Computed values

Q: What does r2SCAN give for SnGe3 (R-3m) (+1% [11-20] uniaxial strain)?
A: The length of lattice vector c is 40.94 Å, the theoretical density is 5.377 g/cm^3, the average nearest-neighbor distance ⟨dNN⟩ is 2.495 Å, the distance from germanium to the closest atom in its first coordination shell is 2.457 Å, the longest Ge–neighbour distance in the first coordination sphere is 2.604 Å and the average Poisson strain is -0.206 %.

Q: What does r2SCAN give for MoCoB (Pnma)?
A: The percentage change in lattice constant a for a volume change of 1% is 0.34, the percentage b-axis strain at 1% volumetric strain is 0.32 and the percentage change in lattice constant c for a volume change of 1% is 0.33.

Q: What does HSE06 + SOC give for HgGeSe (Pmn21)?
A: The thermoelectric power of the undoped crystal at 300 K with density-of-states scattering is -646 μV K⁻¹, the thermoelectric power of the undoped crystal at 600 K with density-of-states scattering is -369 μV K⁻¹ and the thermoelectric power of the undoped crystal at 900 K with density-of-states scattering is -270 μV K⁻¹.

Q: What does r2SCAN give for cubic perovskite CsYbCl3 (Pm-3m) (+1.6% [110] uniaxial strain)?
A: The min. optical phonon freq. at Γ (imag. as negative) is 39.74 cm⁻¹.

Task: estimate the r2SCAN result for Ag2Zn (P-3m1).
Answer: optical reflectivity R at 450 nm 72 %, optical reflectivity R at 550 nm 82 %, optical reflectivity R at 633 nm 88 % and optical reflectivity R at 650 nm 88 %

Q: What does r2SCAN give for Ca2Rh3Bi (R-3m)?
A: The average Bader volume per Ca atom is 13.6 Å3, the average Bader volume per Rh atom is 22.5 Å3 and the average Bader volume per Bi atom is 24.0 Å3.

Q: What does r2SCAN give for Pd5InP (P4/mmm)?
A: The avg. Im ε_inter for λ from 800 to 2500 nm is 44.

Task: estimate the r2SCAN result for Ba6Ga3O (P21).
Answer: 44 component of the elastic stiffness tensor in Voigt notation 6.9 GPa, 55 component of the elastic stiffness tensor in Voigt notation 9.8 GPa, 66 component of the elastic stiffness tensor in Voigt notation 6.7 GPa, 15 component of the elastic stiffness tensor in Voigt notation -4.1 GPa, 25 component of the elastic stiffness tensor in Voigt notation -0.7 GPa and 35 component of the elastic stiffness tensor in Voigt notation 2.5 GPa